Calculations on HfZrO4 (P21/c) with r2SCAN+rVV10 yield a largest acousto-optic figure of merit for longitudinal sound of 1.03 10⁻¹⁵ s³/kg, a largest Brillouin figure n⁷p²/ρv of 81.0 10⁻⁹ m² s/kg, a change of the mean refractive index with pressure of 0.11 10⁻³ per GPa and a largest stress-optic coefficient of 13.32 per TPa.